Computed values

formula	symmetry	method	result
In3Al3N4P2	Cm	PET-OMat-S (machine-learned potential)	unit cell volume (24 atoms) 382.5 Å³
tetragonal Al2IrNb	P4/mmm	r2SCAN-L	volume of the unit cell 60.29 Å³; number of atoms in the cell 4
tetragonal Cd2IP	P-4m2	r2SCAN+rVV10	conventional cell volume (4 atoms) 125.3 Å³; volume per atom 31.33 Å³
rhombohedral Al4C3	-	PET-MAD-S 1.6 (machine-learned potential)	unit cell volume (hexagonal axes) 242.0 Å³; number of atoms in the cell 21